Simulation summary

Calculations on Zr<sub>3</sub>GeO<sub>8</sub> (I-42m, tetragonal) (+0.75% shear strain between [001] and [110]) with PBEsol yield a wavenumber of the lowest-lying optical phonon at the Brillouin zone centre (negative if imaginary) of 135.3 1/cm, a mean clamped-ion dielectric constant of 5.252 and a directionally averaged long-wavelength refractive index of 2.292.
Calculations on the Ti-Rh-Ni compound Ti<sub>3</sub>Rh<sub>4</sub>Ni (P4/mmm, tetragonal) with PBEsol (remark: doubtful: the average over energy may be far from the value at the Fermi level itself, and can even change the other way) yield a density of states within about 0.2 eV of the Fermi energy of 0.590 states/eV per atom.
With PBEsol, we obtain for ordered Cd<sub>0.75</sub>Mg<sub>0.25</sub>S<sub>0.5</sub>Te<sub>0.5</sub> (R3m, rhombohedral) an elastic stiffness c44 of 12.22 GPa, a Poisson's ratio (Voigt–Reuss–Hill average) of 0.360, a polycrystalline longitudinal sound velocity of 3.687 km s⁻¹, a polycrystalline shear wave velocity of 1.725 km s⁻¹ and a Debye characteristic temperature from elastic data of 188.6 K.
Calculations on lithium mercury bismuth fluoride (LiHgBiF<sub>6</sub>) (P3, trigonal) with HSE06+BSE yield a lowest direct exciton binding energy of 1.261 eV, a spectral position of the lowest-energy bright exciton of 4.437 eV and an index of refraction n at a wavelength of 589 nm accounting for electron-hole attraction of 1.943.
Calculations on magnesium cobalt carbide (Mg<sub>2</sub>Co<sub>6</sub>C) (Fm-3m, cubic) with PBEsol yield a theoretical density of 7.06 g/cc, an E<sub>compound</sub> − E<sub>competing</sub> phases of 89 meV atom⁻¹ and a total DOS at the Fermi energy of 1.33 per eV per atom.
Calculations on the 155Gd Mössbauer spectrum of Gd2H2ICl3 (P3m1) with r2SCAN+rVV10 yield a site-averaged isomer shift δ<sub>IS</sub> (rel. to SmPd<sub>3</sub> source) of 0.62 mm/s.
With r2SCAN with HSE06 band edges, we obtain for a F atom occupying an O lattice site (F<sub>O</sub>) in barium tin oxide (Ba<sub>2</sub>Sn<sub>3</sub>O<sub>8</sub>) (C2/m, monoclinic) (site 4i at 0.4 0 0.52, in the growth that favours it most) a defect formation energy at mid-gap of -0.23 eV.
With r2SCAN, we obtain for Cs2Pt(CN)4Br2 (C2/c) an E above hull of 331 meV atom⁻¹, a crystal binding energy relative to isolated atoms of 4.86 eV per atom, a theoretical density of 3.80 g/cc and a formation enthalpy with spin-orbit coupling of -0.299 eV per atom.